Calculated properties

crystal & symmetry & case & method & result \\
\hline
Ta2V4In3C3 & C2/c & - & DFT (r2SCAN) & occupation n_5d per Ta atom 4.0; occupied Ta 5d band center relative to the Fermi level -3.53 eV; occupation n_3d per V atom 3.9; occupied V 3d band center relative to the Fermi level -2.40 eV; occupation n_5s per In atom 1.1; occupied In 5s band center relative to the Fermi level -6.25 eV \\
Ag4ZnAl & Cmmm & - & DFT (r2SCAN) & L* value 85; CIELAB a* (+ red, − green) 11; b* (CIELAB color) 10; chroma C* 15 \\
Y5ZrCu4 & P4/mmm & - & DFT (r2SCAN) & formation energy from the elements -0.14 eV/atom \\
cubic Y2O3 & Ia-3 & Si on Y's site next to Zr on Y's site & PBE0 & complex binding energy (positive means attraction) for Si(Y)^2+ + Zr(Y)^1+ -> (Si(Y)-Zr(Y))^3+ -0.24 eV; complex binding energy (positive means attraction) for Si(Y)^1+ + Zr(Y)^1+ -> (Si(Y)-Zr(Y))^2+ -0.07 eV; complex binding energy (positive means attraction) for Si(Y)^1- + Zr(Y)^1+ -> (Si(Y)-Zr(Y))^0 0.57 eV; complex binding energy (positive means attraction) for Si(Y)^1- + Zr(Y)^0 -> (Si(Y)-Zr(Y))^1- 0.63 eV; complex binding energy (positive means attraction) for Si(Y)^1- + Zr(Y)^1- -> (Si(Y)-Zr(Y))^2- 0.47 eV \\